La-Pt-Ag-Sn compound La2Pt4AgSn3 (space group #115); DFT (r2SCAN); distance to the convex hull 56 meV/atom; cohesive energy per atom 5.19 eV atom⁻¹; density of states at the Fermi energy 0.51 per eV per atom; unrenormalized Sommerfeld coefficient γ0 12.1 mJ/(mol K²); density 11.28 g/cm³; SOC-corrected formation energy -0.838 eV atom⁻¹
Ba-Mg-Ir-In compound BaMg2IrIn (space group #123); DFT (r2SCAN); distance to the convex hull 50 meV/atom; cohesive energy per atom 3.40 eV atom⁻¹; density of states at the Fermi energy 0.46 per eV per atom; unrenormalized Sommerfeld coefficient γ0 5.35 mJ/(mol K²); density 6.02 g/cm³; SOC-corrected formation energy -0.397 eV atom⁻¹
ordered SrIn2.5Ga1.5 (space group #115); DFT (r2SCAN); distance to the convex hull 24 meV/atom; cohesive energy per atom 2.82 eV atom⁻¹; density of states at the Fermi energy 0.21 per eV per atom; unrenormalized Sommerfeld coefficient γ0 2.45 mJ/(mol K²); density 6.12 g/cm³
silver ruthenium bromide Ag3RuBr7 (space group #8); r²SCAN+rVV10; distance to the convex hull 59 meV/atom; cohesive energy per atom 2.76 eV atom⁻¹; density of states at the Fermi energy 0.11 per eV per atom; unrenormalized Sommerfeld coefficient γ0 2.9 mJ/(mol K²); density 5.65 g/cm³